Calculated properties

| formula | symmetry | theory | result |
|---|---|---|---|
| orthorhombic CrRuP | Pnma, #62 | r2SCAN | distance to the next valence band of its spin 0.29 eV |
| triclinic RbPuSnBr$_{6}$ | P1, #1 | r2SCAN+rVV10 | distance to the next valence band of its spin 0.16 eV; distance to the valence top of the other spin 1.04 eV |
| LiBiCuO3 | P-1 | r2SCAN | distance to the next valence band of its spin 0.18 eV |
| monoclinic MgCo$_{3}$MnO$_{8}$ | C2, #5 | r2SCAN+U | distance to the next valence band of its spin 0.03 eV |
| monoclinic RbCoUN$_{3}$ | P2$_{1}$/m, #11 | r2SCAN | distance to the next valence band of its spin 0.11 eV |
| monoclinic K$_{2}$InPuCl$_{6}$ | P2$_{1}$/c, #14 | r2SCAN+rVV10 | distance to the next valence band of its spin 0.00 eV; distance to the valence top of the other spin 0.92 eV |
| CeZrF7 | P21 | r2SCAN+U | distance to the next valence band of its spin 0.00 eV |
| orthorhombic AgP$_{2}$O$_{6}$ | Cmcm, #63 | r2SCAN | distance to the next valence band of its spin 0.00 eV |
| monoclinic BaMn$_{6}$O$_{12}$ | C2/m, #12 | r2SCAN+U | distance to the next valence band of its spin 0.00 eV |
| rhombohedral CuAl$_{2}$Cr$_{3}$S$_{8}$ | R3m, #160 | r2SCAN | distance to the next valence band of its spin 0.00 eV |
| Cs3Fe2S4 | Pnma | r2SCAN+rVV10 | distance to the next valence band of its spin 0.00 eV |
| orthorhombic Cs$_{2}$RbPtO$_{2}$ | Pnnm, #58 | r2SCAN+rVV10 | distance to the next valence band of its spin 0.00 eV |
| orthorhombic MnFeF$_{4}$ | Pnc2, #30 | r2SCAN+U | distance to the next valence band of its spin 0.96 eV |
| monoclinic K$_{2}$MgNpSe$_{4}$ | P2/m, #10 | r2SCAN+rVV10 | distance to the next valence band of its spin 0.12 eV |
| Ca2CuWO6 | P21/c | r2SCAN | distance to the next valence band of its spin 0.00 eV |
| CoBaBr₄ | I4₁/amd | r2SCAN+U+rVV10 | distance to the next valence band of its spin 0.01 eV |